Formula  Symmetry  Method  States at the Fermi level per eV per atom of its element (Lu 5d)  States at the Fermi level per eV per atom of its element (Lu 4f)  States at the Fermi level per eV per atom of its element (Ni 3d)  States at the Fermi level per eV per atom of its element (B 2p)
LuNi4B  P6/mmm  DFT-r2SCAN  0.26  0.003  0.36  0.24